DFT results

* cubic CoSe2 [Pa-3]: PBEsol magnetic moment 0.52 μB/formula unit